Calculated properties

r2SCAN meta-GGA gives Ta5W4Mn (space group P4/mmm) a unit cell volume (Z = 1) of 163.0 Å³ and a volume per atom of 16.30 Å³. r2SCAN meta-GGA predicts that HfZrMoZn (space group P4mm, no. 99) has a unit cell volume of 73.60 Å³ and a number of formula units Z of 1. r2SCAN meta-GGA predicts that Ag8Si (space group I4/mmm, no. 139) has a unit cell volume (Z = 2) of 305.8 Å³ and a volume per atom of 16.99 Å³. r2SCAN meta-GGA predicts that Cs2AuInBr6 (space group Fm-3m, no. 225) has a unit cell volume (40 atoms) of 1350 Å³. r2SCAN meta-GGA gives Hf2Ni3PdAl2 (space group Pn-3m) a unit cell volume of 231.8 Å³ and a number of formula units Z of 2. OFR2 predicts that Ca2ZnAuN (space group P4/mmm, no. 123) has a unit cell volume of 92.75 Å³ and a number of formula units Z of 1. r2SCAN meta-GGA gives CsCl-type TiRu a unit cell volume of 28.84 Å³, a number of atoms in the cell of 2 and a volume per atom of 14.42 Å³. r2SCAN meta-GGA gives CoSc3O6 (space group R-3, no. 148) a unit cell volume (hexagonal axes, Z = 6) of 658.2 Å³ and a volume per atom of 10.97 Å³. DFT-LDA gives Co3Zn (space group R-3m, no. 166) a unit cell volume (hexagonal axes, Z = 3) of 126.3 Å³. DFT-LDA predicts that NaCd2 (space group Fd-3m, no. 227) has a unit cell volume of 540.2 Å³ and a number of formula units Z of 8. GGA-PBEsol predicts that Bi2TiAlO6 (space group Fm-3m, no. 225) has a unit cell volume of 454.2 Å³ and a number of formula units Z of 4. PET-MAD-S 1.6 (machine-learned potential) predicts that Hf3Rh2Cu (space group P4/mmm, no. 123) has a unit cell volume (Z = 1) of 102.6 Å³ and a volume per atom of 17.09 Å³.